Crystal & Space group & Case & Method & Remark & Result \\
\hline
InBiO3 & R-3, rhombohedral & - & r2SCAN & - & size of the In NMR quadrupolar coupling C_Q 51.5 MHz; max. NQR freq. (In) 8.58 MHz; V_zz(O) 4.84 ×10²¹ V/m²; η_Q(O) 0.50; size of the O NMR quadrupolar coupling C_Q 2.99 MHz; max. NQR freq. (O) 0.859 MHz \\
ZnAlAsS & R3m & - & GLLB-SC & - & calculated offset of the lowest direct bandgap above the fundamental bandgap with the GLLB-SC functional 0.00 eV \\
a-N36B35Si29 (mass density 2.561 g cm⁻³) & - & - & r2SCAN+rVV10 & a learned potential made the glass & Cahill-Pohl minimum thermal conductivity at room temperature 1.5 W/(m·K); κ_min (Cahill-Pohl, high-T limit) 2.2 W/(m·K); compressional wave velocity 9.37 km/s; shear sound velocity 5.26 km/s \\
CoLiNaBr4 & I-4, tetragonal & - & r2SCAN+U+rVV10 & - & N_v at room temperature 3.6e+19 cm^-3; VB1–VB2 splitting in the spin channel of the VBM 0.32 eV; separation of the valence-band edges of the two spin channels 0.27 eV \\
C2H12FeN10O6 & P-1 & - & r2SCAN+rVV10 & - & reflectance at 450 nm 17 %; reflectance at 550 nm 11 %; reflectance at 633 nm 9 %; reflectance at 650 nm 9 % \\
LiBaPu2Br8 & P2/m & - & r2SCAN+rVV10 & - & Pu atomic magnetic moment μ(Pu) 5.19 Bohr magnetons \\
Ga8As7N & F-43m & holes & r2SCAN + SOC & The undoped crystal's own electrons and holes change the coefficient by 10 μV/K or more up to 10²⁰ per cm³ at 300 K, up to 10²⁰ at 600 K and up to 10²⁰ at 900 K, and the second set's often at heavier doping and lower temperature too. Those values, of which some even have their sign reversed, hang on the overlap, and on giving electrons and holes the same relaxation time. r2SCAN can close a real gap. HSE06 gives these bands no gap & Seebeck coefficient S at room temperature and doping concentration 1e+18 cm⁻³ -37 μV/K; Seebeck coefficient S at room temperature and doping concentration 1e+19 cm⁻³ -29 μV/K; Seebeck coefficient S at room temperature and doping concentration 1e+20 cm⁻³ 51 μV/K; Seebeck coefficient S at room temperature and doping concentration 1e+21 cm⁻³ 47 μV/K \\
GdTiO3 & Pnma & - & r2SCAN+U & - & electron effective mass along [001] 2.8 m₀; conduction-band effective mass along a 3.0 m₀; effective mass of electrons along the crystallographic b axis 3.7 m₀ \\
Mo4Nd2TlLiO16 & C2/c, monoclinic & Zr_{Nd} & r2SCAN with HSE06 band edges & further charges may be stable; 4f levels left out & donor level (+1/0) above E_v 2.98 eV; donor level (+1/0) below E_c 0.83 eV \\
UFr2F7 & C2/c, monoclinic & - & r2SCAN+U & - & ΔH_f -3.52 eV per atom \\
Bi2SF4 & P4_2/mnm, tetragonal & - & r2SCAN & - & conduction-band effective mass 0.20 m₀ \\
Pt5AgP2 & Immm & - & r2SCAN & - & perceptual lightness L* 77; CIELAB a* -2; CIELAB b* 4; chroma (C*_ab) 5 \\
Al2PtCo3Ir2 & Pmmm, orthorhombic & +0.5% biaxial strain in the (001) plane & PBEsol & - & electronic DOS in a window of about ±0.2 eV centered on the Fermi energy 1.201 states/eV per atom; spin polarization ratio near the Fermi energy -27.92 %; maximum spin magnetic moment on a single atom 1.564 Bohr magnetons; strain-induced change in total energy 0.498 meV per atom; mean in-plane stress σ_∥ (positive = tensile) 1.165 GPa \\
SrCuCrS3 & P21/m & - & r2SCAN & - & shear modulus 38.1 GPa; Young modulus 96.0 GPa; Poisson ratio 0.26; density 4.33 g/cm^3; bulk modulus 64.4 GPa; universal anisotropy index A^U 1.2 \\
Pt3PdY2Ge4 & P-4m2, tetragonal & - & r2SCAN & - & perceptual lightness L* 74; CIELAB a* 9; CIELAB b* 8; chroma (C*_ab) 12 \\
MgTl2Cs3Br9 & P-3m1, trigonal & - & r2SCAN+rVV10 & - & nearest-neighbour Mg–Br distance 2.66 Å; nearest-neighbour Tl–Br distance 2.83 Å; nearest-neighbour Cs–Br distance 3.90 Å \\
Fe2HoB2 & I4/mmm, tetragonal & - & r2SCAN & - & unscreened free-electron (Drude) plasma energy 3.95 eV; lowest of the three principal unscreened plasma energies 3.52 eV; energy of the lowest plasmon mode 18.65 eV; solar absorptance α_s (opaque) 46 %; visible light transmittance of a 10 nm film 23 %; width of the hyperbolic frequency range 0.00 eV \\
Zn3CaSi & Imma, orthorhombic & - & r2SCAN & - & atomic volume 18.2 Å3/atom \\
C5H8O3 & C2/c & - & HSE06+D3 & - & calculated E_g^dir 8.110 eV; harmonic average of the effective mass of holes over crystal directions 2.907 m₀ \\
LaRhPO & P4/nmm & - & r2SCAN & - & nearest-neighbour Rh–P distance 2.35 Å; nearest-neighbour La–O distance 2.37 Å \\
PtPd3Sr2As4 & P-4m2, tetragonal & - & r2SCAN & - & ρλ along the worst axis 75.2 ×10⁻¹⁶ Ω m² \\
BiSrLi & Pnma, orthorhombic & at 600 K & r2SCAN+rVV10 & - & median mean free path of heat-carrying phonons 12 nm; median velocity of the phonons responsible for heat conduction 1.7 km/s; median phonon lifetime (heat-carrying modes) 7.4 ps \\
Sr5N2Se2 & C2/m, monoclinic & - & r2SCAN & - & atomic volume 26.6 Å3/atom \\
Sb2TeSe2 & R3m, rhombohedral & - & r2SCAN+rVV10 & - & V_zz(Te) 0.99 ×10²¹ V/m²; η_Q(Te) 0.00 \\